DFT results

formula & symmetry & theory & result \\
\hline
KLaTe$_2$(10$\bar{1}$4) surface & R$\bar{3}$m, No. 166 & r2SCAN+rVV10 & valence band maximum below the vacuum level 4.88 eV \\
LaPtI & P$\bar{3}$m1, No. 164 & rVV10 & ΔE$_f$ -1.49 eV/atom \\
MgNi$_4$Ag & F$\bar{4}$3m, No. 216 & r²SCAN & mean-field ordering temperature 286 K; Curie–Weiss temperature 286 K; bandwidth of spin-wave excitations 561 meV \\
YAlO3 & Pnma & r2SCAN + spin-orbit coupling & E$_g$ (r2SCAN+SOC) 6.24 eV \\